{"formula": "ZrHfNbN3", "sg": "#156", "case": "-0.75% (0001) biaxial strain", "xc": "DFT-HSE06", "lowest zone-center optical phonon frequency (negative if imaginary) [cm⁻¹]": 126.4}
{"formula": "TlCuAsCl6", "sg": "#5", "xc": "r2SCAN+rVV10", "electron effective mass m* [m₀]": 11.00}
{"formula": "TaGe2/4H-SiC(0001)", "xc": "DFT-r2SCAN", "interfacial energy γ [J m⁻²]": 2.27}
{"formula": "Pr3Al4Si6", "sg": "#164", "xc": "DFT-r2SCAN", "elastic constant C11 [GPa]": 139, "elastic constant C12 [GPa]": 55.5, "elastic constant C13 [GPa]": 51.9, "elastic constant C33 [GPa]": 133, "elastic constant C44 [GPa]": 53.8, "elastic constant C14 [GPa]": 15.4}
{"formula": "P4/nmm WO3(001) on Pnna GeAsSe(001)", "xc": "r2SCAN+rVV10", "ideal work of separation [J m⁻²]": 0.225, "minimum interfacial distance [angstrom]": 2.99, "interface dipole potential [eV]": 0.656}
{"formula": "CaB2ZrS3O3", "sg": "#1", "xc": "r2SCAN+D3(BJ)", "orientationally averaged electronic relative permittivity ε_r,∞": 4.887, "isotropically averaged refractive index n(λ → ∞)": 2.211}
{"formula": "CaAg2In3", "sg": "#71", "xc": "DFT-r2SCAN", "density of electronic states at ε_F [per eV per atom]": 0.40}
{"formula": "Ni5GeSi", "sg": "P4/mmm", "xc": "PET-OMat-S (machine-learned potential)", "formation enthalpy [eV atom⁻¹]": -0.33}
{"formula": "NiNb2S6", "sg": "#12", "case": "freestanding sheet, 2-layer stack", "xc": "rVV10", "cleavage energy E_cl [J m⁻²]": 0.45}
{"formula": "Ni7B", "sg": "#12", "xc": "DFT-r2SCAN", "calculated bandgap [eV]": 0.00}
{"formula": "β-Ti2Se", "case": "absolute temperature 600 K", "xc": "DFT-r2SCAN", "remark": "metallic, and in good metals electrons carry most of the heat; the lattice part leaves out scattering by electrons, so may be too high", "a-axis lattice thermal conductivity of a single 100 nm grain [W/m-K]": 2.3, "lattice contribution to the thermal conductivity along b within one grain of size 100 nm [W/m-K]": 4.4, "intragrain lattice thermal conductivity along c for a grain size of 100 nm [W/m-K]": 2.8}
{"formula": "CaAg2ZnF8", "sg": "#12", "case": "(0 1 0) face, d_slab = 10.3 Å", "xc": "HSE03", "calculated bandgap [eV]": 0.00}